r2SCAN predicts that SrLa6In5 (Immm) has a formation energy of -0.51 eV/atom.
r2SCAN+U predicts that ilmenite-type CuVO3 (R-3) has a formation energy of -1.80 eV/atom.
WC predicts that RbTaBr3 (P63/mmc) (remark: doubtful: it includes the strain energy of another functional's geometry) has a formation energy of -1.05 eV/atom.
HSE06 gives LaNiO6Cl (P312) (remark: not the ground state) a formation energy of -0.92 eV/atom.